DFT results

## AuSr$_8$P$_5$ (space group I-4, no. 82), neutral $\mathrm{Vac_{P}}$ center (site 1 of 2), 28-atom cell
r²SCAN results
average outward breathing displacement of the defect's nearest neighbours: 0.104 angstrom
maximum atomic displacement in the host lattice: 0.153 angstrom

## TaVO$_4$ (space group P2/c, no. 13), neutral vanadium antisite on the tantalum site, 24-atom cell
r²SCAN results
average outward breathing displacement of the defect's nearest neighbours: -0.010 angstrom
maximum atomic displacement in the host lattice: 0.117 angstrom

## V$_5$Ba$_2$O$_9$ (space group P4/mmm, no. 123), neutral $\mathrm{Va_{Ba}}$ center, 32-atom cell
r²SCAN results
average outward breathing displacement of the defect's nearest neighbours: 0.003 angstrom
maximum atomic displacement in the host lattice: 0.170 angstrom

## Zn$_2$Cu$_2$Ca$_3$P$_4$ (space group P-3m1, no. 164), neutral $\mathrm{Ca_{Zn}}$ center, 44-atom cell
r²SCAN results
average outward breathing displacement of the defect's nearest neighbours: 0.159 angstrom
maximum atomic displacement in the host lattice: 0.177 angstrom

## Ru$_5$Cr (space group Cm, no. 8), neutral $\mathrm{Vac_{Ru}}$ center (site 2 of 5), 36-atom cell
r²SCAN results
average outward breathing displacement of the defect's nearest neighbours: 0.011 angstrom
maximum atomic displacement in the host lattice: 0.121 angstrom

## Zn$_2$Ir$_4$TiHf (space group P4/mmm, no. 123), neutral $\mathrm{Vac_{Zn}}$ center (site 1 of 2), 32-atom cell
r²SCAN results
average outward breathing displacement of the defect's nearest neighbours: -0.039 angstrom
maximum atomic displacement in the host lattice: 0.039 angstrom

## Hg$_3$Cd$_4$S$_6$Se (space group R3m, no. 160), neutral $\mathrm{Vac_{Hg}}$ center (next to 1 S and 3 Se), 42-atom cell
r²SCAN results
average outward breathing displacement of the defect's nearest neighbours: -0.275 angstrom
maximum atomic displacement in the host lattice: 0.302 angstrom

## ZnCu$_2$Sc$_3$ (space group P-3m1, no. 164), neutral $\mathrm{Zn_{Cu}}$ center (site 1 of 3), 36-atom cell
r²SCAN results
average outward breathing displacement of the defect's nearest neighbours: 0.036 angstrom
maximum atomic displacement in the host lattice: 0.044 angstrom

## Ga$_2$IrHf$_5$ (space group Fmmm, no. 69), neutral $\mathrm{Vac_{Ga}}$ center, 32-atom cell
r²SCAN results
average outward breathing displacement of the defect's nearest neighbours: -0.015 angstrom
maximum atomic displacement in the host lattice: 0.303 angstrom

## PtNb2Se6 (space group C2/m), neutral Se vacancy (site 1 of 3), 27-atom cell
r2SCAN+D3(BJ) results
average outward breathing displacement of the defect's nearest neighbours: 0.030 angstrom
maximum atomic displacement in the host lattice: 0.138 angstrom

## Hf3ZrO (space group P1), neutral Zr vacancy (12-fold site), 30-atom cell
r²SCAN results
average outward breathing displacement of the defect's nearest neighbours: 0.000 angstrom
maximum atomic displacement in the host lattice: 0.085 angstrom

## LaCsSTe (space group R3m, no. 160), neutral $\mathrm{Vac_{Te}}$ center, 28-atom cell
r²SCAN results
average outward breathing displacement of the defect's nearest neighbours: 0.089 angstrom
maximum atomic displacement in the host lattice: 0.098 angstrom

## Sc3PtC (space group Imma), neutral C vacancy, 30-atom cell
r²SCAN results
average outward breathing displacement of the defect's nearest neighbours: 0.051 angstrom
maximum atomic displacement in the host lattice: 0.136 angstrom

## In5GaAs4Sb2 (space group Pmm2), neutral As vacancy (site 2 of 4), 24-atom cell
r²SCAN results
average outward breathing displacement of the defect's nearest neighbours: -0.118 angstrom
maximum atomic displacement in the host lattice: 0.877 angstrom

## Sc2TeS (space group P63/mmc), neutral S vacancy, 32-atom cell
r²SCAN results
average outward breathing displacement of the defect's nearest neighbours: 0.027 angstrom
maximum atomic displacement in the host lattice: 0.029 angstrom

## ZrSi$_3$O$_8$ (space group Cmmm, no. 65), neutral $\mathrm{Vac_{Si}}$ center (site 2 of 2), 24-atom cell
r²SCAN results
average outward breathing displacement of the defect's nearest neighbours: 0.157 angstrom
maximum atomic displacement in the host lattice: 0.252 angstrom

## Zn$_3$Mg$_2$S$_4$Se (space group Imm2, no. 44), neutral $\mathrm{Vac_{S}}$ center (site 4 of 4), 30-atom cell
r²SCAN results
average outward breathing displacement of the defect's nearest neighbours: -0.148 angstrom
maximum atomic displacement in the host lattice: 0.750 angstrom

## In$_2$Cu$_2$PdPtZr$_2$ (space group P-4m2, no. 115), neutral $\mathrm{Zr_{Pd}}$ center, 32-atom cell
r²SCAN results
average outward breathing displacement of the defect's nearest neighbours: 0.098 angstrom
maximum atomic displacement in the host lattice: 0.128 angstrom

## Sn$_2$SSe (space group R3m, no. 160), neutral $\mathrm{S_{Sn}}$ center (next to 3 S), 28-atom cell
rVV10 results
average outward breathing displacement of the defect's nearest neighbours: 0.258 angstrom
maximum atomic displacement in the host lattice: 0.445 angstrom

## In$_5$CuS$_4$Se$_4$ (space group P-42m, no. 111), neutral $\mathrm{Vac_{In}}$ center (next to 4 Se), 28-atom cell
r²SCAN results
average outward breathing displacement of the defect's nearest neighbours: -0.520 angstrom
maximum atomic displacement in the host lattice: 0.638 angstrom

## Bi$_2$RuLiO$_6$ (space group R3, no. 146), neutral $\mathrm{Vac_{Bi}}$ center (site 1 of 2), 30-atom cell
r²SCAN results
remark: not the ground state
average outward breathing displacement of the defect's nearest neighbours: 0.236 angstrom
maximum atomic displacement in the host lattice: 0.719 angstrom

## GaPtRh$_2$Sc$_4$ (space group R-3m, no. 166), neutral $\mathrm{Vac_{Sc}}$ center (14-fold site), 32-atom cell
r²SCAN results
average outward breathing displacement of the defect's nearest neighbours: -0.259 angstrom
maximum atomic displacement in the host lattice: 2.792 angstrom

## Cd3Hg2ZnS6 (space group P3m1), neutral S vacancy (next to 3 Cd and 1 Hg), 48-atom cell
r²SCAN results
average outward breathing displacement of the defect's nearest neighbours: -0.290 angstrom
maximum atomic displacement in the host lattice: 1.413 angstrom